1. O₆SnTi₂ (I4₁/amd): r²SCAN+rVV10 total magnetic moment 0.00 μB/formula unit
2. CuFePd (P2₁/m): r²SCAN total magnetic moment 3.30 μB/formula unit